{"formula": "W2C", "sg": "No. 60", "case": "dilute solid solution of molybdenum", "xc": "r2SCAN", "remark": "it replaces W; with a chemical potential of 0.0 eV for the replaced atom", "solution energy relative to the elemental solute [eV]": -0.24}
{"formula": "In2GeF6", "sg": "Fm-3m", "xc": "r²SCAN shifted to the HSE06 gap", "n(0)": 1.75, "high-frequency dielectric constant": 3.05, "refractive index at 589 nm": 1.80, "constringence": 20, "direct optical absorption onset E_onset at 1 μm⁻¹ [eV]": 4.62, "computed onset–gap separation (E_onset − E_gap) [eV]": 0.12}